DFT results

* monoclinic O₅Se₂ (space group P2₁/c): r²SCAN+rVV10 shifted to the HSE06 gap refractive index at 589 nm (at 29° from a) 1.83, refractive index at 589 nm (along b) 1.98, refractive index at 589 nm (at 27° from c) 2.01
* Ba6Ni7F26 (space group Immm): r²SCAN+U energy of formation -3.2 eV/atom
* cubic HfRh₂Sn (space group Fm3̄m): r²SCAN (remark: elastically unstable) elastic constant (C11) 175 GPa, elastic constant (C12) 207 GPa, elastic constant (C44) 76.5 GPa
* Ru3As2 (space group P63/mmc): r²SCAN+rVV10 energy of formation 0.1 eV/atom
* Cd3HgZn2Se6 (space group Cm): GGA-PBEsol (remark: doubtful: the gap is so narrow that the bands may be inverted) hole mass (harmonic mean over directions) 0.078 m_e
* Ti5RhPd4 (space group P4/mmm): r²SCAN elastic constant (C11) 280 GPa, elastic constant (C12) 77.8 GPa, elastic constant (C13) 144 GPa, elastic constant (C33) 252 GPa, elastic constant (C44) 75.3 GPa, elastic constant (C66) 30.8 GPa
* tetragonal AsSe₂SiZr₂ (space group P4̄m2): r²SCAN+rVV10 plasma frequency 4.02 eV, rms Fermi velocity 5.90 ×10⁵ m/s, resistivity times mean free path 21.0 ×10⁻¹⁶ Ω m², lowest plasma frequency 1.66 eV, highest plasma frequency 4.78 eV, resistivity times mean free path along best axis 15.7 ×10⁻¹⁶ Ω m²
* orthorhombic In₃La₂Sn (space group Pmm2): r²SCAN reflectance (450 nm) 47 %, reflectance (550 nm) 46 %, reflectance (633 nm) 50 %, reflectance (650 nm) 52 %
* defect chalcopyrite Al₂HgSe₄, manganese replacing aluminum, on the 2c site with fractional coordinates (0, 0.5, 0.25): r²SCAN with HSE06 band edges (remark: further charges may be stable) emission width at 300 K (electron capture at charge 0) 0.30 eV
* CaCo2Si2N (space group I4/mmm): r²SCAN hydrostatic bulk modulus 150 GPa
* rhombohedral Nb₃O₂₄P₆Sc (space group R3): r²SCAN shear modulus 41.0 GPa, Young's modulus 102 GPa, Poisson ratio 0.24, density 3.03 g/cm³, hydrostatic bulk modulus 61.2 GPa, universal anisotropy index 1.6
* rhombohedral O₁₂TiV₄ (space group R3̄): r²SCAN+U density 2.80 g/cm³, energy above competing phases 25 meV/atom
* ZnIn2GeN4 (space group I-42m): strained cells' levels (r²SCAN, without spin-orbit coupling) electrons' deformation potential 4.3 eV
* monoclinic In₄C₃H₁₀SF₁₂ (space group Cm): r²SCAN density 3.58 g/cm³, cohesive energy 3.88 eV/atom
* CsGaHP3O10 (space group C2): r²SCAN energy above hull 0.0 meV/atom, cohesive energy 5.05 eV/atom, density 3.30 g/cm³; vs experimental value: CsGaHP3O10 (orthorhombic): density = 3.302 g/cm³ (calculated from X-ray cell)
* Ga5P3Sb2 (space group I-4m2): LDA (remark: doubtful: it includes the strain energy of another functional's geometry) energy of formation -0.2 eV/atom